Simulation summary

[r²SCAN] RhCuH2 (P-4m2): net moment per formula unit = 0.00 μB
[r²SCAN] hexagonal Hf2Zr2Ga3 (P6/mmm): net moment per formula unit = 0.00 μB
[r2SCAN+U+rVV10] orthorhombic V2Si2O8(OH)2·H2O (P21212): net moment per formula unit = 0.00 μB
[r²SCAN] rhombohedral La2Ni3Ge (R-3m): net moment per formula unit = 0.00 μB
[r²SCAN] monoclinic NiCr2Se4 (C2/m): net moment per formula unit = 0.00 μB
[HSE] MgBeCl4 (Cmcm): net moment per formula unit = 0.00 μB
[r²SCAN] cubic Y2RuRh (Fm-3m): net moment per formula unit = 0.00 μB
[GGA-PBE] ScBC3 (Pmc21): net moment per formula unit = 0.00 μB